Computed values

formula; method; remark; result
Al-ended V2AlC(0001) (211 MAX structure)–Au(111) interface; r2SCAN+rVV10; this method failed its lab check; "W_sep 3.07 J m⁻²; adhesion energy Wad (capped at twice the metal's surface energy) 2.45 J m⁻²; Young's contact angle 0 degrees"
MgCN2(01-12) (R-3m) covered by Mo2C(010) (Pbcn); r2SCAN+rVV10; this method failed a lab check: work of separation; W_sep 1.35 J m⁻²
I-42d CuGaS2(110) on Cc Cu2SiS3(010); r2SCAN+rVV10; -; "W_sep 1.39 J m⁻²; smallest cross-interface atomic separation 2.20 Å; interfacial dipole energy -0.436 eV"
Fm-3m Al(111) on Im-3m Fe(110); r2SCAN+rVV10; -; "W_sep 3.71 J m⁻²; smallest cross-interface atomic separation 2.39 Å; contact potential difference Φ(Al) − Φ(Fe) -0.870 eV"
F-43m ScAuSn(110) on Pa-3 PtP2(110); r2SCAN+rVV10; -; "W_sep 2.38 J m⁻²; smallest cross-interface atomic separation 2.42 Å; interfacial dipole energy -0.95 eV"
PtS(101) (P42/mmc) covered by WC(11-20) (P-6m2); r2SCAN+rVV10; this method failed a lab check: work of separation; W_sep 2.41 J m⁻²
CuZn(110) on Ru-ended RuSi(111) (caesium chloride structure); r2SCAN+rVV10; -; "W_sep 3.04 J m⁻²; adhesion energy Wad (capped at twice the metal's surface energy) 3.04 J m⁻²; Young's contact angle 28 degrees; film–substrate separation 1.85 Å"
Ca2ZnN2(001) (I4/mmm) covered by Bi2Te2S(0001) (R-3m); r2SCAN+rVV10; -; "W_sep 0.52 J m⁻²; smallest cross-interface atomic separation 3.20 Å"